First-principles data

## In2Te5 (C2/m, #12), 2D slab, 1 layer thick
PET-OMAD-S+D3(BJ) (machine-learned potential) results
cleavage energy: 0.6 J/m2

## BiSb3Se4Te2 (Cm, #8), 2D slab, number of layers: 2
PET-MAD-S 1.6+D3(BJ) (machine-learned potential) results
cleavage energy: 0.3 J/m2

## Hf3S3Se2Te (R3, #146), 2D slab, 1 layer thick
HSE06+D3 results
cleavage energy: 0.2 J/m2

## InSbS (C2/m, #12), 2D slab, number of layers: 2
LDA results
cleavage energy: 0.2 J/m2

## ordered Ga2S1.5Te1.5 (Cm, #8), 2D slab, 1 layer thick
rVV10 results
cleavage energy: 0.3 J/m2

## InGaSeTe (P3m1, #156), 2D slab, number of layers: 3
rVV10 results
cleavage energy: 0.4 J/m2

## AsSeCl (P6_3mc, #186), 2D slab, number of layers: 2
r2SCAN+D3(BJ) results
cleavage energy: 0.4 J/m2

## UNI (P4/nmm), sheet, 1 layer
rVV10 results
cleavage energy: 0.4 J/m2